{"compound": "ZnCdTe (62.5% Zn)", "space_group": "P63mc, hexagonal", "system": "randomly mixed alloy", "method": "r²SCAN+rVV10", "average zinc–tellurium nearest-neighbour (NN) separation [angstrom]": 2.65, "average cadmium–tellurium nearest-neighbour (NN) separation [angstrom]": 2.80}
{"compound": "Ca4BiPO", "space_group": "I4/mmm, tetragonal", "system": "randomly mixed alloy", "method": "r²SCAN+rVV10", "average calcium–bismuth nearest-neighbour (NN) separation [angstrom]": 3.28, "average calcium–phosphorus nearest-neighbour (NN) separation [angstrom]": 3.14}
{"compound": "MgGe0.5Si0.5As2", "space_group": "I-42d", "system": "random alloy", "method": "r2SCAN", "average germanium–arsenic nearest-neighbour (NN) separation [angstrom]": 2.43, "average silicon–arsenic nearest-neighbour (NN) separation [angstrom]": 2.36}
{"compound": "(Ti0.75Zr0.25)2InN", "space_group": "P63/mmc, hexagonal", "system": "randomly mixed alloy", "method": "r2SCAN", "average titanium–nitrogen nearest-neighbour (NN) separation [angstrom]": 2.11, "average zirconium–nitrogen nearest-neighbour (NN) separation [angstrom]": 2.23}
{"compound": "ZnSnAs1.25P0.75", "space_group": "I-42d", "system": "random alloy", "method": "r²SCAN+rVV10", "average zinc–arsenic nearest-neighbour (NN) separation [angstrom]": 2.45, "average zinc–phosphorus nearest-neighbour (NN) separation [angstrom]": 2.37, "average tin–arsenic nearest-neighbour (NN) separation [angstrom]": 2.60, "average tin–phosphorus nearest-neighbour (NN) separation [angstrom]": 2.53}